Computed values

trigonal In$_4$Sb$_2$Se$_9$ (space group P-3c1) | strained cells' levels (r2SCAN, without spin-orbit coupling) | electrons' deformation potential: 3.7 eV
tetragonal NaAgGa$_2$O$_4$ (space group I-4) | strained cells' levels (r2SCAN, without spin-orbit coupling) | electrons' deformation potential: 2.6 eV